Task: estimate the DFT (PBEsol) result for orthorhombic lithium uranium iron arsenide LiUFe$_{4}$As$_{4}$ (Cmmm).
Answer: spin polarization near E$_{F}$ 45.54 %, Hill-averaged shear modulus G$_{H}$ 55.47 GPa, E$_{VRH}$ 146.7 GPa, ν (Hill average) 0.322, polycrystalline P-wave velocity 4.948 km/s and transverse wave speed c$_{T}$ in a polycrystalline solid 2.535 km/s

Task: estimate the DFT (r2SCAN) result for orthorhombic Y$_{2}$RhIrAl intermetallic (Imm2).
Answer: average Bader volume per Y atom 15.4 Å3, average Bader volume per Rh atom 27.6 Å3, average Bader volume per Ir atom 31.4 Å3 and average Bader volume per Al atom 10.7 Å3

Task: estimate the r2SCAN+rVV10 with HSE06 band edges result for Fm-3m CoSi2(110) on Pnma Ca3SiO(001) (remark: this method failed a lab check: a barrier's change between two metals on one substrate).
Answer: Schottky barrier to the conduction band 0.57 eV and Schottky barrier to the valence band -0.02 eV

Task: estimate the r2SCAN+rVV10 result for the (0001) facet of trigonal HgGeTe (P3m1) (Te termination above Ge).
Answer: electron work function 4.75 eV